Within r2SCAN, Co2Si4TiZr (space group Pm, #6) is found to have a volume of the conventional unit cell of 107.4 Å³ and a number of formula units Z of 1.
Within PBEsol, AuZn (space group Pmma) is found to have a volume of the conventional unit cell of 61.26 Å³ and a number of atoms in the cell of 4.